r²SCAN run on La4MnOS6 in P63mc finished: per-atom electron population of the occupied O(2p) states = 4.7, band center ε_2p − E_VBM of occupied O states = -3.55 eV, per-atom electron population of the occupied S(3p) states = 4.7, band center ε_3p − E_VBM of occupied S states = -2.10 eV
r2SCAN+U run on MgV2Si4O10(OH)F in #2 finished: volume per atom = 11.7 Å^3/atom
r2SCAN+U run on monoclinic La2NiMnO6, 300 K finished: phonon frequency below which 50% of the heat is carried = 62 cm⁻¹, phonon frequency below which 90% of the heat is carried = 233 cm⁻¹
r²SCAN run on Sr2CaPd7Pt2 in #166 finished: ΔHf = -0.54 eV per atom
r2SCAN+U run on Mg2NiO3 in #164 finished: phonon free energy at 50 K = 70 meV atom⁻¹, phonon free energy at 100 K = 69 meV atom⁻¹, phonon free energy at 200 K = 64 meV atom⁻¹, phonon free energy at 298 K = 52 meV atom⁻¹, phonon free energy at 600 K = -20 meV atom⁻¹, phonon free energy at 1000 K = -172 meV atom⁻¹
r²SCAN run on SrNdPt4 in #216 (remark: 4f moments left out) finished: net spin moment = 0.00 Bohr magnetons per atom
r2SCAN+rVV10 with HSE06 band edges run on Ta(110)–ZrO2(001) (baddeleyite type) interface finished: n-SBH = 1.02 eV
r²SCAN run on YbNiGa2 in #63 finished: mean Bader charge on ytterbium atoms = 1.37 e, mean Bader charge on nickel atoms = -0.81 e, mean Bader charge on gallium atoms = -0.28 e
r2SCAN+U run on Dy2Co(SO4)2(TeO3)2 in #2 finished: stiffness coefficient c45 = 3.8 GPa, stiffness coefficient c46 = -4.1 GPa, stiffness coefficient c56 = 8.0 GPa
r2SCAN+rVV10 run on Cd4ZnTe5 in #82, temperature: 300 finished: highest principal lattice thermal conductivity (LTC) at room temperature from an r2SCAN phonon BTE calculation = 4.26 W/m·K, lattice contribution to the thermal conductivity at room temperature (directional average, single isotope per element, r2SCAN + BTE) = 4.10 W/m·K, Γ_4ph/Γ_total of heat-carrying phonons at room temperature (r2SCAN, BTE) = 24.9 %, MFP below which phonons contribute 50% of κ_lat at room temperature (r²SCAN, BTE) = 167.6 nm, BTE-calculated LTC along the a axis at room temperature using r2SCAN = 4.26 W/m·K, b-axis lattice thermal conductivity at room temperature from the Boltzmann transport equation with r2SCAN = 4.26 W/m·K
r²SCAN run on KPbB5O9 in P21/c finished: hydrostatic bulk modulus = 26.1 GPa
HSE06+SOC run on Bi2S3 in #12, negative charge carriers (e⁻) finished: Seebeck coefficient S at T = 900 K and doping concentration 1e+18 cm⁻³ = -288 uV/K, Seebeck coefficient S at T = 900 K and doping concentration 1e+19 cm⁻³ = -298 uV/K, Seebeck coefficient S at T = 900 K and doping concentration 1e+20 cm⁻³ = -139 uV/K
r²SCAN run on Mg5AlSn4 in #123 finished: position of the reflectivity dip = 390 nm, dip reflectance = 72 %
r²SCAN run on CaCu7O12 in Im-3 finished: mean Bader charge on calcium atoms = 1.62 e, mean Bader charge on copper atoms = 1.41 e, mean Bader charge on oxygen atoms = -0.96 e
r2SCAN+U run on Na2CeNpCl8 in #2 finished: mean Bader charge on sodium atoms = 0.89 e, mean Bader charge on cerium atoms = 2.11 e, mean Bader charge on neptunium atoms = 2.13 e, mean Bader charge on chlorine atoms = -0.75 e
GGA-PBEsol run on Lu2Pt5Si2 in #123 finished: volume per atom = 16.4 Å^3/atom
mBEEF run on Sn3Ge7Pb6 in #160 finished: theoretical bandgap energy = 0.00 eV
r2SCAN+rVV10 run on Ag2S in #1, spin polarisation off finished: ΔHf = -0.07 eV per atom; vs experiment: Ag2S (α): formation enthalpy -31.8 kJ/mol (298 K)
r2SCAN+rVV10 run on melt-quenched amorphous silicon aluminum oxynitride (Al/(Si+Al) = 0.27, N/(N+O) = 0.73) (remark: a learned potential made the glass; this method failed its lab check; its conductivities tend to be low) finished: diffuson thermal conductivity (Allen-Feldman) at room temperature = 1.39 W/m·K, thermal diffusivity coefficient at room temperature = 0.643 mm²/s
r²SCAN run on La2PtAg in P21/m finished: real permittivity ε′ at 633 nm = -4.0, imaginary permittivity ε″ at 633 nm = 11
r2SCAN+rVV10 run on Rb2PbSnCl6 in #14, Mössbauer signal from 119Sn nuclei finished: Sn isomer shift relative to CaSnO3 or SnO2 = 4.31 mm/s, Sn Mössbauer ΔEQ = -0.09 mm/s, electric field gradient (EFG) Vzz at tin nuclei = 1.02 ×10²¹ V/m², electric field gradient asymmetry η at the tin nucleus = 0.75
r2SCAN with hybrid band edges run on amorphous Hf0.5Sc0.5O1.07N0.46 on GaN (remark: a learned potential made the glass; this method failed a lab check: barrier for electrons) finished: ΔEc (Hf0.5Sc0.5O1.07N0.46 relative to GaN) = 1.235 eV
HSE run on FeGa2Te4 in P-42m, -2.4% uniaxial strain along [001] (remark: not the ground state) finished: volume per atom = 30.8 Å^3/atom
r2SCAN+rVV10 with HSE06 band edges run on CuInGeSe4 in #82, germanium-on-indium antisite defect (GeIn), at the defect's most favorable μ limit finished: midgap formation energy = 0.56 eV
r²SCAN run on NbRh in P2/m finished: imaginary part of the interband dielectric function at 0.5 eV = 103, imaginary part of the interband dielectric function at 0.75 eV = 65, imaginary part of the interband dielectric function at 1 eV = 47, imaginary part of the interband dielectric function at 1.25 eV = 37, imaginary part of the interband dielectric function at 1.5 eV = 34, imaginary part of the interband dielectric function at 2 eV = 26
HSE run on In4HfTiSe6 in #6 (remark: doubtful: it includes the strain energy of another functional's geometry) finished: mixing enthalpy with respect to P21/m In2TiSe3 and P21/m In2HfSe3 = 3.171 meV atom⁻¹
r²SCAN run on α-quartz SiO2, -1% (0001) biaxial strain finished: strain energy = 0.772 meV atom⁻¹, avg. in-plane stress (+ = tension) = -0.988 GPa
r2SCAN+rVV10 run on AlN(10-10) (P6_3mc) with a Pt2Ge3(100) (Pnma) overlayer finished: closest atomic contact across the interface = 2.09 angstrom
r²SCAN run on K2PtC2 in #164 finished: frequency of the strongest IR mode = 552 cm⁻¹, absolute infrared intensity of the most intense band = 198 km/mol, infrared intensity sum = 505 km/mol, highest longitudinal-optic (LO) polar mode frequency = 558 cm⁻¹
r²SCAN run on ErCo3Si2 in #12 finished: crystal density = 8.13 g/cc, formation energy with respect to competing phases = 75 meV atom⁻¹, density of states at the Fermi level = 0.41 per eV per atom
r²SCAN run on CaCo2Ga in P63/mmc finished: mean Bader charge on calcium atoms = 1.38 e, mean Bader charge on cobalt atoms = -0.54 e, mean Bader charge on gallium atoms = -0.31 e
HSE06+SOC run on Ruddlesden-Popper Sr2SnO4 in I4/mmm, holes finished: peak relaxation-time-normalized power factor at room temperature = 14 ×10¹⁰ W/(m K² s), peak relaxation-time-normalized power factor at 600 K = 23 ×10¹⁰ W/(m K² s), peak relaxation-time-normalized power factor at 900 K = 30 ×10¹⁰ W/(m K² s)